Calculated properties

compound & space group & theory & remark & result \\
\hline
Ti$_{2}$Ru & P-3m1 & PBEsol+SOC & another spin order may be lower & total magnetic moment 0.86 μB/formula unit \\
Cu$_{2}$Al$_{2}$Se$_{3}$S & C2 & r2SCAN & - & magnetic moment per formula unit 0.00 μB \\
Li$_{3}$CoN$_{2}$ & P-4m2 & r2SCAN & - & total spin moment 0.00 μB/formula unit \\
Co$_{4}$Ni & C2/m & MS-PBEl & another spin order may be lower & net magnetic moment per f.u. 7.79 Bohr magnetons \\
Na4Cu6O5 & P31c & r²SCAN+U & - & net magnetic moment 0.00 μB per formula unit \\
Sc$_{3}$Hf$_{2}$TaCo$_{6}$ & Cmmm & optB88-vdW & another spin order may be lower & magnetic moment per formula unit 3.88 μB \\
MgMn$_{2}$P$_{2}$ & P-3m1 & r2SCAN & - & net magnetic moment per f.u. 0.00 Bohr magnetons \\
W2V2Se3Te5 & P3m1 & optB88-vdW & another spin order may be lower & magnetic moment 1.72 μB/formula unit \\